Compound	Symmetry	System	Functional	Result
iron zirconium oxide Fe2ZrO5	C2/c	-	r2SCAN meta-GGA	calculated band gap 1.88 eV
Ce-Pt-In compound CePt4In	F-43m	-	r2SCAN meta-GGA	wavelength (dip in reflectance) 670 nm; reflectance (dip in reflectance) 51 %
W4SeTe7	Cm	under uniaxial strain of -0.8% in the [001] direction	r²SCAN+rVV10	energy relative to the unstrained cell 0.703 meV/atom; uniaxial stress, positive in tension -1.127 GPa
CdCN2(11-20)/Ge(110) heterojunction	-	-	r²SCAN+rVV10 with HSE06 band edges	valence offset (film less substrate) -2.03 eV; conduction offset (film less substrate) 0.892 eV